DFT results

compound  space group  theory  remark  result
La4Si3O12  I-43d  r²SCAN  -  volume of the unit cell 1101 Å³; number of atoms in the cell 76
Al1 Au1 Hf1  F-43m, no. 216  GGA-PBEsol  -  unit cell volume (12 atoms) 239.7 Å³
Na2Co2TeO6  C2/m  GGA-PBEsol  doubtful: the cells may differ in a second way, such as a distortion that only some of them made, so their differences needn't come from the stated change  volume of the conventional unit cell 259.0 Å³; number of formula units Z 2
Mg3Mn2HgS6  P3m1  GGA-PBEsol  not the ground state  unit-cell volume (12 atoms) 270.2 Å³
Cl4 Ta1  C2/m, no. 12  HSE06+D3  -  conventional cell volume 476.4 Å³; number of formula units Z 4
Ag6 Pd2 Pt1  C2/m, no. 12  PET-OMat-S (machine-learned potential)  -  unit cell volume 303.4 Å³; number of formula units Z 2
Ca1 Co1 Cr1 Se6 W1  P1, no. 1  r²SCAN  -  volume of the unit cell (80 atoms) 1780 Å³; volume per atom 22.25 Å³
beta-ZrNBr  -  GGA-PBE  -  volume of the conventional unit cell (hexagonal axes) 380.3 Å³; number of formula units Z 6
half-Heusler ZrPtSn  -  r²SCAN  -  unit cell volume (Z = 4) 259.4 Å³; volume per atom 21.62 Å³
Y3Pt2Ag3  P-62m  GGA-PBEsol  -  volume of the conventional unit cell (8 atoms) 168.8 Å³
Cd1 Se2 Zn1  P3m1, no. 156  WC  -  cell volume (4 atoms) 102.6 Å³
Cu2MnGaSe4  I-4  MACE-MPA-0 (machine-learned potential)  -  unit cell volume 364.5 Å³; number of formula units Z 2; volume per atom 22.78 Å³
Fr2SnCl4  I4/mmm  PET-MAD-S 1.6 (machine-learned potential)  -  cell volume V (Z = 2) 537.5 Å³
FeRu2  I4/mmm  r²SCAN  -  conventional cell volume (Z = 2) 78.76 Å³
Ca1 Cu2 Y1  Amm2, no. 38  r²SCAN  -  volume of the unit cell 179.1 Å³; number of atoms in the cell 8
K2PbBe2F8  R-3m  GGA-PBE  -  unit-cell volume (hexagonal axes) 553.4 Å³; number of formula units Z 3; volume per atom 14.19 Å³
Ca1 F6 In1  Fm-3m, no. 225  PET-MAD-S 1.6 (machine-learned potential)  -  unit-cell volume (Z = 4) 639.0 Å³
O7 Sc2 Ti2  C2/m, no. 12  r²SCAN  -  cell volume V (Z = 2) 287.8 Å³; volume per atom 13.08 Å³
C2 In1 Nb4 Se1  P-6m2, no. 187  GGA-PBEsol  -  unit cell volume (8 atoms) 119.1 Å³; volume per atom 14.88 Å³
As1 Cl1 Fe2 O4  I4₁/a, no. 88  r2SCAN+U  -  cell volume V (32 atoms) 460.8 Å³; volume per atom 14.40 Å³
Ir2 La1 Mg2  I4/mmm, no. 139  r²SCAN  -  cell volume (Z = 2) 206.9 Å³; volume per atom 20.69 Å³
InAg4Cd2Sn  R-3m  PET-OMAD-S (machine-learned potential)  -  unit cell volume (hexagonal axes, 24 atoms) 460.7 Å³
As1 Gd2 O2  I4/mmm, no. 139  SCAN+rVV10  -  volume of the conventional unit cell (Z = 2) 183.7 Å³
Ba1 F6 W1  R-3m, no. 166  r²SCAN  doubtful: a missing or small moment may come from starting with too little spin, or none  conventional cell volume (hexagonal axes) 356.9 Å³; number of atoms in the cell 24